{"formula": "SnHPO3", "sg": "Cc", "case": "at 300 K", "xc": "r2SCAN+rVV10", "lattice thermal conductivity (a) [W/(m K)]": 2.2, "lattice thermal conductivity (b) [W/(m K)]": 1.2, "lattice thermal conductivity (c) [W/(m K)]": 2.6}
{"formula": "ZnMoN2", "sg": "P63/mmc", "case": "electrons", "xc": "r2SCAN + SOC", "remark": "The undoped crystal's own electrons and holes change the coefficient by 10 μV/K or more up to 10¹⁸ per cm³ at 600 K and up to 10¹⁹ at 900 K, and the second set's often at heavier doping and lower temperature too. Those values hang on the gap, and on giving electrons and holes the same relaxation time. r2SCAN usually makes a gap too narrow. HSE06 gives these bands a gap of 0.98 eV", "Seebeck coefficient at 900 K (doping 1e+18 per cm³) [μV/K]": -137, "Seebeck coefficient at 900 K (doping 1e+19 per cm³) [μV/K]": -293, "Seebeck coefficient at 900 K (doping 1e+20 per cm³) [μV/K]": -316, "Seebeck coefficient at 900 K (doping 1e+21 per cm³) [μV/K]": -145}